Simulation summary

Crystal	Symmetry	Theory	Result
MnCrBr4	Fdd2	r²SCAN+U+rVV10	unit-cell volume 1272 Å³; number of formula units Z 8
LiNbO3	Amm2	PET-MAD-S 1.6 (machine-learned potential)	unit-cell volume 124.3 Å³; number of formula units Z 2; volume per atom 12.43 Å³
HgO2	Pa-3	PBE+D3(BJ)	unit-cell volume (Z = 4) 173.2 Å³; volume per atom 14.43 Å³
Cd2Mg2S3Te	R3m	PBEsol	unit-cell volume (hexagonal axes, 24 atoms) 618.1 Å³; volume per atom 25.76 Å³
TiMo3Sn2	C2/m	r2SCAN	unit-cell volume (96 atoms) 1858 Å³; volume per atom 19.35 Å³
K8O3Br2	C2/m	r²SCAN+rVV10	unit-cell volume 808.3 Å³; number of atoms in the cell 26
BaTiOF4	Pbcm	r2SCAN	unit-cell volume 391.7 Å³; number of formula units Z 4
MgTiCu2	Fm-3m	PET-OMAD-S (machine-learned potential)	unit-cell volume (16 atoms) 226.4 Å³